{"formula": "In₂N₄ScY", "sg": "Cmmm", "xc": "MACE-MPA-0 (machine-learned potential)", "unit cell volume [Å³]": 209.0, "number of formula units Z": 2, "volume per atom [Å³]": 13.06}
{"formula": "CuGaI₄", "sg": "I4̄", "xc": "r2SCAN+rVV10", "unit cell volume (12 atoms) [Å³]": 422.6}